Computed values

formula, symmetry, method, result
Li2MgTa2O7, I4/mmm, SevenNet-l3i5+D3(BJ) (machine-learned potential), unit cell volume 277.8 Å³; number of atoms in the cell 24; volume per atom 11.58 Å³
sodium hexafluorophosphate, R3̄, DFT-r2SCAN, unit cell volume (hexagonal axes) 302.2 Å³; number of atoms in the cell 24; volume per atom 12.59 Å³
V3Au2, I4/mmm, vdW-DF3-opt1, conventional cell volume (Z = 2) 146.5 Å³
wurtzite beryllium telluride, P6₃mc, GFN1-xTB (tight binding), unit cell volume (4 atoms) 85.67 Å³; volume per atom 21.42 Å³
boron nitride, P6̄m2, DFT (LDA), volume of the conventional unit cell 34.36 Å³; number of atoms in the cell 4; volume per atom 8.589 Å³
CdHgZn2S4, P-42m, PBEsol+D3(BJ), unit cell volume 170.9 Å³; number of atoms in the cell 8; volume per atom 21.36 Å³
omega-phase titanium, -, MEAM (force field), conventional cell volume 53.24 Å³; number of atoms in the cell 3; volume per atom 17.75 Å³
lanthanum silver oxysulfide, Cmme, vdW-DF2, conventional cell volume 343.0 Å³; number of formula units Z 4
MoNaO₂, R3̄m, DFT-PBEsol, "unit cell volume (hexagonal axes, 12 atoms) 122.7 Å³; volume per atom 10.23 Å³"
CaTe, Pm-3m, DFT-PBEsol, unit cell volume 57.60 Å³; number of formula units Z 1
Cu₃La, R3̄m, DFT (LDA), unit cell volume (hexagonal axes) 210.2 Å³; number of atoms in the cell 12; volume per atom 17.52 Å³
RuSi₄P₄, C2, DFT-r2SCAN, unit cell volume 606.2 Å³; number of atoms in the cell 36
MgHgBeS3, P3m1, MACE-MPA-0 (machine-learned potential), volume of the unit cell (6 atoms) 128.9 Å³
PdNiAgF₅, Pm, r²SCAN+U, cell volume (Z = 1) 107.9 Å³
Sn₃Cu₂AuNi₆, P3̄m1, MACE-MPA-0 (machine-learned potential), volume of the conventional unit cell 166.3 Å³; number of formula units Z 1; volume per atom 13.86 Å³
TaNb3C2N2, C2/m, AM05, conventional cell volume 172.5 Å³; number of formula units Z 2
In₂AlSc₃N₆, C2/m, DFT (LDA), unit cell volume (24 atoms) 263.3 Å³
CsSi2BO6, I41/acd, DFT-r2SCAN, unit cell volume (160 atoms) 2205 Å³
Ti₆C₃O₄, C2/m, r²SCAN+rVV10, cell volume V (26 atoms) 265.7 Å³
barium digermanide, Cmmm, DFT-PBEsol, unit cell volume (Z = 2) 164.9 Å³
AlIr₂Sr₂Si, P4mm, LAK, unit cell volume 143.4 Å³; number of atoms in the cell 6
RhIrV₃, I4mm, DFT-r2SCAN, unit cell volume (10 atoms) 136.0 Å³; volume per atom 13.60 Å³
BiAlZnTe, R3m, DFT-HSE06, volume of the unit cell (hexagonal axes) 366.5 Å³; number of atoms in the cell 12
PdHBr₄, C2/c, r²SCAN+rVV10, unit cell volume 666.2 Å³; number of formula units Z 4